Simulation summary

r2SCAN gives Ba2P2S6 (barium hexathiohypodiphosphate) (space group P2_1/c) a magnetic moment per atom of 0.00 μB per atom.
HSE06 predicts that Pb4SbBr5 (space group C2/m) has a theoretical VBM–CBM gap of 1.50 eV.